DFT results

| Formula | Symmetry | Case | Method | Remark | Result |
|---|---|---|---|---|---|
| Sc2ZrInB | P4/mmm | - | r²SCAN | - | occupation n_5p per In atom 2.8; DOS-weighted average of E − E_F over occupied In 5p states -1.35 eV; occupation n_2p per B atom 2.7; DOS-weighted average of E − E_F over occupied B 2p states -1.60 eV |
| TiTa2Rh | P4mm | - | r²SCAN | - | interband part of Im ε(ω) at a photon energy of 0.5 eV 83; interband part of Im ε(ω) at a photon energy of 0.75 eV 64; interband part of Im ε(ω) at a photon energy of 1 eV 55; interband part of Im ε(ω) at a photon energy of 1.25 eV 42; interband part of Im ε(ω) at a photon energy of 1.5 eV 31; interband part of Im ε(ω) at a photon energy of 2 eV 22 |
| Pb7S2Se2Te3 | C2/m | Te_Se⁰ defect, 42-atom host supercell, chemical potentials taken from the elemental phases | revTPSS | doubtful: it includes the strain energy of another functional's geometry | energy of formation 0.42 eV |
| h-BN | P63/mmc | B on N's site next to Mg on B's site | HSE06 | B_N–Mg_B(-3) has rearranged away from the named sites; B_N–Mg_B(-3) may not be converged | binding energy (B_N⁻² + Mg_B⁻¹ -> (B_N-Mg_B)⁻³, energy released on pairing) 0.10 eV |
| α-lanthanum disulfide(001) slab | P2_1/c | outermost layer LaS, subsurface S, from the bulk band edges | r²SCAN | - | CBM depth below vacuum 3.44 eV |
| stannite copper zinc silicon sulfide | - | - | r²SCAN | - | modulus of rigidity 39 GPa; Young's modulus E 101 GPa |
| Cu3Mn3S8 | R-3m | - | r²SCAN | - | DOS at the Fermi level 0.33 per eV per atom |
| Zr2RuN3 | P-3m1 | on the lattice of Zr2NbN3 | HSE06 | - | calculated bandgap 0.00 eV |
| CaIrZnSn | Cmc21 | - | r²SCAN | - | occupation n_5p per Sn atom 3.4; DOS-weighted average of E − E_F over occupied Sn 5p states -3.04 eV |
| CaCuF4 | Cmc2_1 | - | r²SCAN | - | electron effective mass along a 7.8 mₑ; electron effective mass along the c axis 34 mₑ |
| Y3RhPd2In3 | P-62m | - | r²SCAN | - | ħω_p (intraband, unscreened) 3.80 eV; lowest principal unscreened plasma frequency 3.50 eV; lowest-energy plasmon 12.63 eV; α_s (opaque sample) 44 %; daylight transmittance of a 10 nm film 32 %; hyperbolic bandwidth 0.00 eV |
| YCoAl2 | Cmcm | - | r²SCAN | - | dω/dP of the highest-frequency phonon 3.7 cm-1/GPa; mode Grüneisen parameter γ of the highest optical phonon 0.97; lowest mode Grüneisen parameter γ_i, excluding modes below 50 cm-1 0.45; incompressibility 93 GPa |
| MgCu5Zn4 | P4/mmm | - | r²SCAN | - | hyperbolic bandwidth 0.00 eV; avg. Im ε_inter for λ from 800 to 2500 nm 11 |
| K2HoPuO6 | Fm-3m | - | r²SCAN | 4f levels left out | energy above the hull (EAH) 0.0 meV per atom; crystal density 6.40 g cm⁻³; net magnetic moment excluding 4f moments 0.00 μB per formula unit |
| La5CuAg4 | P4/mmm | - | r²SCAN | - | volume per atom 27.0 Å^3/atom |
| Ba2ZnSbO6 | Fm-3m | - | vdW-DF2 | without LO-TO splitting | highest optical phonon frequency at Γ 592 cm-1 |